DFT results

C3H5N9 (P-1) by HSE06+D3 => unit-cell volume (34 atoms) 334.3 Å³
LaPt2P (Cmmm) by r²SCAN => cell volume V 313.9 Å³, number of atoms in the cell 16
Sr2ZnF6 (I4/mmm) by r²SCAN => unit-cell volume 246.2 Å³, number of formula units Z 2, volume per atom 13.68 Å³
tetragonal As₂BaCu₂ (I4/mmm) by SevenNet-0 (machine-learned potential) => cell volume 208.9 Å³, number of formula units Z 2
2H-CuO₂Sc by SevenNet-0 (machine-learned potential) => volume of the conventional unit cell 104.4 Å³, number of formula units Z 2
rhombohedral barium zirconate (R-3c) by SG4 => unit cell volume (hexagonal axes) 437.6 Å³, number of formula units Z 6
In3Ga2N4As (I-4m2) by GGA-PBEsol => unit-cell volume 313.6 Å³, number of formula units Z 2
trigonal AgCu₂LiTe₂ (P-3m1) by GGA-PBE => unit cell volume 119.0 Å³, number of formula units Z 1
BaHgF4 (R-3m) by GGA-PBE => conventional cell volume (hexagonal axes) 324.0 Å³, number of formula units Z 3
rhombohedral CaPo₂Sr (R-3m) by r2SCAN+rVV10 => conventional cell volume (hexagonal axes) 442.3 Å³, number of formula units Z 3
Ca3Ag2Zn (P4/mmm) by GGA-PBEsol => cell volume 144.0 Å³, number of atoms in the cell 6
tetragonal Mn₄Pt (I4/m) by MS-B86bl (remark: not the ground state; doubtful) => unit cell volume 113.4 Å³, number of atoms in the cell 10, volume per atom 11.34 Å³
tetragonal CoHfScZn (P4mm) by MACE-MPA-0 (machine-learned potential) => unit-cell volume 67.61 Å³, number of atoms in the cell 4
cubic CuHf₃ (Pm-3m) by PET-OMat-S (machine-learned potential) => volume of the unit cell (4 atoms) 78.06 Å³
rhombohedral Cu₂InSn₄ (R-3m) by GGA-PBEsol => volume of the conventional unit cell (hexagonal axes, 21 atoms) 472.3 Å³
hexagonal lithium peroxide by PBE+D3(BJ) => volume of the unit cell 64.72 Å³, number of atoms in the cell 8
rhombohedral yttrium(III) selenide (R-3c) by MACE-MPA-0 (machine-learned potential) => volume of the unit cell (hexagonal axes, Z = 6) 877.2 Å³
hexagonal Al₃Ni₂PdY₃ (P-6) by GGA-PBEsol => unit cell volume 163.6 Å³, number of atoms in the cell 9
tetragonal Ca₅GaZn₄ (P4/mmm) by r²SCAN => conventional cell volume (10 atoms) 244.0 Å³
rutile titanium dioxide by HSE06+D3 => volume of the conventional unit cell 60.60 Å³, number of formula units Z 2
orthorhombic As₃In₄P (Amm2) by SevenNet-l3i5 (machine-learned potential) => volume of the conventional unit cell 461.9 Å³, number of atoms in the cell 16
cubic Au₂P (Fd-3m) by PET-OMat-S (machine-learned potential) => cell volume V 461.0 Å³, number of formula units Z 8
orthorhombic BaCu₄Sr₂ (Immm) by PET-OMat-S (machine-learned potential) => unit cell volume (14 atoms) 376.0 Å³
cubic Mo₆PtSn (Pm-3) by PET-OMAD-S (machine-learned potential) => unit cell volume (8 atoms) 125.4 Å³, volume per atom 15.68 Å³